First-principles data

* Mg2NaRe2Ta3 in P4/mmm: r2SCAN meta-GGA volume of the unit cell 156.6 Å³, number of formula units Z 1, volume per atom 19.57 Å³
* GaNb2Rh in Pmmm: PET-OMat-S (machine-learned potential) volume of the unit cell (4 atoms) 64.96 Å³
* zinc-blende SZn: revPBE+D3 volume of the unit cell (8 atoms) 153.3 Å³
* La4S2Se3Te in Pm: DFT-LDA volume of the unit cell 311.2 Å³, number of formula units Z 1
* Y12Co5Hg in Immm: r2SCAN meta-GGA volume of the unit cell (Z = 2) 886.3 Å³
* O6ThTiZr in Cm: MACE-MPA-0 (machine-learned potential) volume of the unit cell (Z = 2) 257.0 Å³, volume per atom 14.28 Å³
* AlC3Ta2 in Cmcm: PET-OMat-S (machine-learned potential) volume of the unit cell 259.9 Å³, number of formula units Z 4, volume per atom 10.83 Å³
* Br3Cl3K2Re in R3m: DFT (PBE) volume of the unit cell (hexagonal axes) 833.1 Å³, number of formula units Z 3
* half-Heusler AuScSn: DFT (PBEsol) volume of the unit cell 263.9 Å³, number of formula units Z 4, volume per atom 21.99 Å³
* Ga2W in Cmcm: r2SCAN meta-GGA volume of the unit cell (Z = 4) 180.7 Å³, volume per atom 15.06 Å³
* HgReO4 in P-1: r2SCAN+rVV10 volume of the unit cell (12 atoms) 198.6 Å³
* ordered AlP0.75As0.25 in Pm: DFT (PBEsol) volume of the unit cell (16 atoms) 337.6 Å³